Boltzmann equation in the hybrid HSE06 run on Sc3MoO6 (scandium molybdenum oxide) [R-3] finished: proportion of lattice thermal conductivity due to interband phonon tunnelling at 300 K (Boltzmann transport, HSE06) = 4.96 %, average fractional linewidth Γ/ω at T = 300 K from the HSE06 phonon BTE = 1.26 %
Boltzmann equation in the hybrid HSE06 run on Lu2Hf2O7 (lutetium hafnium oxide) [C2/m] finished: proportion of lattice thermal conductivity due to interband phonon tunnelling at 300 K (Boltzmann transport, HSE06) = 5.64 %, HSE06 Boltzmann-transport lattice thermal conductivity anisotropy (highest/lowest direction) at 300 K = 1.09, phonon thermal conductivity κph at 300 K in the direction of poorest heat conduction, calculated with HSE06 = 5.33 W m-1 K-1, average fractional linewidth Γ/ω at T = 300 K from the HSE06 phonon BTE = 3.08 %, direction-averaged lattice thermal conductivity κ_lat at 300 K from the HSE06 phonon BTE = 5.51 W m-1 K-1
Boltzmann equation in the hybrid HSE06 run on Ag2CdSnSe2S2 [C2] finished: proportion of lattice thermal conductivity due to interband phonon tunnelling at 300 K (Boltzmann transport, HSE06) = 8.62 %, HSE06 Boltzmann-transport lattice thermal conductivity anisotropy (highest/lowest direction) at 300 K = 1.14, lowest principal lattice thermal conductivity (LTC) at 300 K from an HSE06 phonon BTE calculation = 1.04 W m-1 K-1, average frequency-normalised phonon broadening at 300 K at the HSE06 level = 4.8 %, directionally averaged HSE06 κL at 300 K = 1.12 W m-1 K-1
Boltzmann equation in the hybrid HSE06 run on CuZn2AlSe4 (copper zinc aluminum selenide) [I-42m] finished: proportion of lattice thermal conductivity due to interband phonon tunnelling at 300 K (Boltzmann transport, HSE06) = 1.67 %, HSE06 Boltzmann-transport lattice thermal conductivity anisotropy (highest/lowest direction) at 300 K = 1.09, lowest principal lattice thermal conductivity (LTC) at 300 K from an HSE06 phonon BTE calculation = 7.47 W m-1 K-1, average frequency-normalised phonon broadening at 300 K at the HSE06 level = 1.5 %, directionally averaged HSE06 κL at 300 K = 7.69 W m-1 K-1
Boltzmann equation in the hybrid HSE06 run on HgCrTeO6 [C2/c] finished: proportion of lattice thermal conductivity due to interband phonon tunnelling at 300 K (Boltzmann transport, HSE06) = 4.47 %, average fractional linewidth Γ/ω at T = 300 K from the HSE06 phonon BTE = 1.91 %
Boltzmann equation in the hybrid HSE06 run on AlN (aluminum nitride) finished: proportion of lattice thermal conductivity due to interband phonon tunnelling at 300 K (Boltzmann transport, HSE06) = 0.03 %, HSE06 Boltzmann-transport lattice thermal conductivity anisotropy (highest/lowest direction) at 300 K = 1.12, lowest principal lattice thermal conductivity (LTC) at 300 K from an HSE06 phonon BTE calculation = 314.64 W m-1 K-1, average fractional linewidth Γ/ω at T = 300 K from the HSE06 phonon BTE = 0.19 %, direction-averaged lattice thermal conductivity κ_lat at 300 K from the HSE06 phonon BTE = 338.98 W m-1 K-1, directionally averaged HSE06 κL at 300 K with 20 nm grains = 36.66 W m-1 K-1; vs experiment: thermal conductivity 2.85 W/(cm K) (2H)